First-principles data

Crystal  Symmetry  Functional  Electronic specific-heat coefficient γ [mJ/(mol K²)]
Ni3Y2Zn  No. 166  PBEsol+DMFT  9.558